First-principles data

* C18H12N2NiS2 (P2_1/c): r2SCAN+rVV10 shifted to the HSE06 gap computed onset above band gap 0.24 eV, onset of direct absorption at 10 per μm 2.27 eV, direct absorption at 589 nm 3.2 per μm, efficiency of an ideal solar cell 0.5 μm thick by direct absorption 20.6 %
* Ir1 Ta3 (Pm-3n): DFT (PBEsol) formation energy -0.48 eV/atom
* Bi2MnPtO8 (Cmmm): DFT (r2SCAN) electrons per atom (filled shells, Bi 6s) 1.3, band centre from the Fermi level (filled shells, Bi 6s) -9.39 eV, electrons per atom (filled shells, Bi 6p) 1.1, band centre from the Fermi level (filled shells, Bi 6p) -5.46 eV, electrons per atom (filled shells, Mn 3d) 4.9, band centre from the Fermi level (filled shells, Mn 3d) -3.74 eV
* Sr3(BO3)P (P63/mmc), Be on B's site, in the growth that favours it most: r2SCAN with HSE06 band edges (remark: further charges may be stable) formation energy with Fermi level at valence band top (charge 0) 1.54 eV, formation energy with Fermi level at valence band top (charge -1) 1.98 eV
* Nb1 O4 Zr1 (C2/m): hybrid DFT (HSE06) computed least direct gap 1.36 eV
* cubic pyrochlore Ca2Ta2O7: r2SCAN+rVV10 density 6.54 g/cm³, energy above competing phases 16 meV/atom, cohesive energy 7.09 eV/atom
* Hf6 In2 Zn1 (P-62m): DFT (r2SCAN) mean Bader charge (Hf) 0.79 e, mean Bader charge (Zn) -1.78 e, mean Bader charge (In) -1.48 e
* Mn1 O6 Pt3 (Cmmm): DFT (PBEsol) (remark: not the ground state) density of states within about 0.2 eV of the Fermi level 0.218 states/eV per atom, spin polarisation near the Fermi level -4.55 %, shear modulus (Hill average) 66.39 GPa, Young's modulus (Hill average) 180.7 GPa, largest spin moment on one atom 4.192 μB, Poisson's ratio (Hill average) 0.361
* Hf1 Sb1 Se4 (C2/m), nanosheet, 4 monolayers: rVV10 cleavage energy 0.41 J/m2
* Co3 Mn1 (R-3m): DFT (PBEsol) (remark: doubtful) formation energy 0.02 eV/atom
* Nb4 Pt3 Rh1 (C2/m): DFT (r2SCAN) width of hyperbolic range 0.00 eV, mean interband ε2 from 800 to 2500 nm 25
* VO(SO4)·5H2O (Pmn21): r2SCAN+U+rVV10 other spins edge below the valence band top 1.13 eV, other spins edge above the conduction band bottom 0.76 eV
* Li1 Mo1 O2 (R-3m): r2SCAN+U electron density of states mass 3.8 m_e, effective density of conduction states at 300 K 1.9e+20 per cm³, distance to the next conduction band of its spin 0.03 eV, hole mass 3.0 m_e, hole density of states mass 4.7 m_e, effective density of valence states at 300 K 2.5e+20 per cm³
* Ir1 Ni1 Ru1 V1 (Pmmm): DFT (r2SCAN) formation energy -0.33 eV/atom
* melt-quenched amorphous Al0.55Si0.4B0.05O1.7: r2SCAN+rVV10 (remark: a learned potential made the glass) Cahill-Pohl minimum thermal conductivity at 300 K 1.2 W/(m K), Cahill-Pohl minimum thermal conductivity at high temperature 1.5 W/(m K), longitudinal speed of sound 6.45 km/s, transverse speed of sound 3.83 km/s
* Cu1 Pd9 Zn2 (P4/mmm), Al incorporated on the Zn sublattice (Al_Zn), sublattice concentration 1/8: HISS density of states within about 0.4 eV of the Fermi level 0.577 states/eV per atom